Computed values

MACE-MPA-0 (machine-learned potential) predicts that AuAgMg2Se4 (Cmmm) has a conventional cell volume (16 atoms) of 389.1 Å³.
r²SCAN gives C14H18Br2At2N2 (P-1) (remark: doubtful) a conventional cell volume (38 atoms) of 504.6 Å³.
PBEsol predicts that LaRhNiSi2 (P4/nmm) has a conventional cell volume of 163.9 Å³ and a number of atoms in the cell of 10.
HSE06 predicts that K3Ta3O6(BO3)2 (P-62m) has a conventional cell volume of 261.6 Å³ and a number of atoms in the cell of 20.
PBEsol gives NaV2S4 (C2/m) a conventional cell volume of 250.7 Å³, a number of formula units Z of 2 and a volume per atom of 17.91 Å³.
PBEsol gives GaInTeS5 (P1) a conventional cell volume (8 atoms) of 209.8 Å³.
PBE gives NiIrTi2Si2 (P21/m) a conventional cell volume of 167.7 Å³, a number of formula units Z of 2 and a volume per atom of 13.97 Å³.
PBEsol predicts that GaSnPd5 (P4/mmm) has a conventional cell volume of 111.2 Å³ and a number of formula units Z of 1.
r2SCAN+rVV10 predicts that H2SO5 (Pbca) has a conventional cell volume (Z = 8) of 651.5 Å³ and a volume per atom of 10.18 Å³.
RPBE gives CdBa (Pm-3m) a conventional cell volume of 82.68 Å³ and a number of formula units Z of 1.
vdW-DF-cx gives BiLuO2 (R-3m) a conventional cell volume (hexagonal axes) of 211.0 Å³ and a number of formula units Z of 3.
vdW-DF2 predicts that W10O29 (P2/m) has a conventional cell volume of 1147 Å³, a number of formula units Z of 2 and a volume per atom of 14.70 Å³.
PBEsol predicts that Ni3La2Si (P-6m2) has a conventional cell volume (Z = 1) of 114.5 Å³.
WC predicts that NbTaTi2Si8 (Pm) has a conventional cell volume of 173.3 Å³, a number of atoms in the cell of 12 and a volume per atom of 14.44 Å³.
r²SCAN predicts that Sn3GaRh4Ca2 (P-4m2) has a conventional cell volume of 205.4 Å³ and a number of formula units Z of 1.
PBEsol gives Ga3InP2Sb2 (Pm) a conventional cell volume of 202.3 Å³ and a number of formula units Z of 1.